Calculated properties

According to HSE06, the sodium lithium palladium chloride NaLi2PdCl6 [P1] has a theoretical band gap of 1.84 eV.
According to HSE06, a random alloy of Ba0.5Sr1.5ZnWO6 [Fm-3m] (remark: The cell didn't keep the structure that is given, since the atoms of one kind of site moved 0.25 Å together, so its values are those of a distorted form) has a theoretical band gap of 4.60 eV.
According to HSE06, the bismuth zirconium oxide Bi2ZrO5 [Pnma] has a theoretical band gap of 2.41 eV.
According to rev-vdW-DF2, TiWS2Se2 [P-3m1] has a theoretical band gap of 0.00 eV.
According to GGA-PBEsol, LiMoPO [Pmma] ((100) in-plane biaxial strain of +2.4%, no out-of-plane cell relaxation) has a theoretical band gap of 0.00 eV.
At the r²SCAN level, the zinc tin phosphide ZnSnP2 [P-4m2] (-1% isotropic strain within the (001) plane) shows a theoretical band gap of 0.89 eV. In the lab, unstrained ZnSnP2 (I-42d) shows a band gap of 1.62 eV.
According to HSE06, the barium rhenium fluoride Ba2ReF8 [C2/m] has a theoretical band gap of 4.03 eV.
According to optB86b-vdW, Sn2SiC [Cm] has a theoretical band gap of 0.00 eV.